Calculated properties

r²SCAN+rVV10 predicts that Bi2PdHfSe6 in No. 164 has a unit cell volume (Z = 1) of 258.1 Å³ and a volume per atom of 25.81 Å³. HSE predicts that BaGeBr6 in No. 225 has a conventional cell volume of 1454 Å³, a number of formula units Z of 4 and a volume per atom of 45.43 Å³.